wurtzite BeO, interstitial H neighboring a Be-site vacancy by PBE0 -> trap level E_t − E_v (0/+) 1.26 eV, trap level E_t − E_v (-/0) 1.95 eV, trap level E_t − E_v (3-/-) 8.26 eV
AlAg2BSe4 in I-4, Al-site vacancy by HSE06 hybrid DFT -> trap level E_t − E_v (3-/2-) 1.34 eV, trap depth E_c − E_t (3-/2-) 1.02 eV